Calculated properties

With GFN1-xTB (tight binding), we obtain for RuW7 (space group Im-3m, No. 229) a unit cell volume (Z = 2) of 269.0 Å³ and a volume per atom of 16.82 Å³.
Calculations on BiAlO3 (space group R-3) with HSE06 yield a unit cell volume (hexagonal axes) of 497.1 Å³, a number of atoms in the cell of 30 and a volume per atom of 16.57 Å³.
Calculations on InAlSe3 (space group Cc, No. 9) with r²SCAN yield a unit cell volume (Z = 4) of 551.0 Å³.
Calculations on Sc3Ge4 (space group Cmcm, No. 63) with r²SCAN yield a unit cell volume of 531.2 Å³ and a number of formula units Z of 4.
Calculations on CdMn2Br6 (space group P-31m, No. 162) with r2SCAN+rVV10 yield a unit cell volume (9 atoms) of 245.7 Å³ and a volume per atom of 27.30 Å³.
With r²SCAN, we obtain for Ti2MnFePt2Ga2 (space group P-4m2) a unit cell volume (8 atoms) of 115.6 Å³.
With LDA, we obtain for CsKTe (space group F-43m, No. 216) a unit cell volume of 577.1 Å³ and a number of atoms in the cell of 12.
Calculations on La2AgFeO6 (space group P21/c, No. 14) with r2SCAN+U yield a unit cell volume of 259.6 Å³ and a number of formula units Z of 2.
With r²SCAN, we obtain for Ga3AlP3N (space group Pmm2, No. 25) a unit cell volume (Z = 1) of 139.9 Å³.
With HSE06, we obtain for La3Y2LuSb3As3 (space group Cm, No. 8) a unit cell volume (Z = 2) of 702.0 Å³.
Calculations on krypton (Kr) (space group Im-3m, No. 229) with MACE-MPA-0+D3(BJ) (machine-learned potential) yield a unit cell volume of 92.95 Å³, a number of atoms in the cell of 2 and a volume per atom of 46.48 Å³.
With AM05, we obtain for Rh2VSn (space group I4/mmm, No. 139) a unit cell volume (Z = 2) of 117.8 Å³.
Calculations on MgGa2Te4 (space group Ama2, No. 40) with r²SCAN yield a unit cell volume (Z = 4) of 915.8 Å³.
Calculations on MgHfSb2O8 (space group Immm, No. 71) with r²SCAN yield a unit cell volume of 280.1 Å³ and a number of formula units Z of 2.
With r2SCAN+D4, we obtain for (C4H4N2)(I2) (space group P-1, No. 2) a unit cell volume of 203.5 Å³ and a number of formula units Z of 1.
With MACE-MPA-0 (machine-learned potential), we obtain for zirconium cobalt hydride (ZrCoH3) (space group Cmcm, No. 63) a unit cell volume of 157.0 Å³ and a number of atoms in the cell of 20.
With WC, we obtain for YAl2N3 (space group P-3m1, No. 164) a unit cell volume (6 atoms) of 61.80 Å³.
With PET-OMat-S (machine-learned potential), we obtain for aluminum niobate (AlNbO4) (space group I-4m2, No. 119) a unit cell volume of 143.0 Å³ and a number of formula units Z of 2.
Calculations on HfNbN2 (space group Imma, No. 74) with PBEsol yield a unit cell volume of 349.0 Å³ and a number of formula units Z of 8.
Calculations on ZrNbN2 (space group P-6m2, No. 187) with PET-OMAD-S (machine-learned potential) yield a unit cell volume of 44.17 Å³ and a number of formula units Z of 1.
With WC, we obtain for lanthanum tantalate (LaTaO4) (space group P2/c, No. 13) a unit cell volume (Z = 2) of 163.5 Å³ and a volume per atom of 13.63 Å³.
With r²SCAN, we obtain for CaGa4 (space group I4/mmm, No. 139) a unit cell volume of 198.4 Å³ and a number of atoms in the cell of 10.
Calculations on K2SF4Cl2 (space group I4/m, No. 87) with PBEsol yield a unit cell volume of 386.9 Å³ and a number of atoms in the cell of 18.
With MACE-MPA-0 (machine-learned potential), we obtain for iron trigallide (FeGa3) (space group P42/mnm, No. 136) a unit cell volume (Z = 4) of 253.4 Å³.
Calculations on Ti3Te (space group Pm-3n, No. 223) with LDA yield a unit cell volume of 131.3 Å³ and a number of atoms in the cell of 8.
Calculations on B3AlNSb3 (space group R3m, No. 160) with r²SCAN yield a unit cell volume (hexagonal axes, 24 atoms) of 412.0 Å³ and a volume per atom of 17.16 Å³.
Calculations on Zn3WO6 (space group Pbca, No. 61) with r²SCAN yield a unit cell volume (Z = 8) of 905.6 Å³ and a volume per atom of 11.32 Å³.
Calculations on Sr2CaPd3As4 (space group P-4m2, No. 115) with r²SCAN yield a unit cell volume of 218.4 Å³, a number of formula units Z of 1 and a volume per atom of 21.84 Å³.
Calculations on LaCuAgGe2 (space group I-4m2, No. 119) with PBEsol yield a unit cell volume of 189.7 Å³ and a number of atoms in the cell of 10.
Calculations on LiNi3F7 (space group C2/c, No. 15) with PBE+U yield a unit cell volume (44 atoms) of 509.5 Å³ and a volume per atom of 11.58 Å³.
With r²SCAN, we obtain for sodium thioantimonate (Na3SbS4) (space group R3c, No. 161) a unit cell volume (hexagonal axes) of 1116 Å³ and a number of formula units Z of 6.
With PBEsol, we obtain for In2Al4N5As (space group P3m1, No. 156) a unit cell volume (Z = 1) of 164.5 Å³.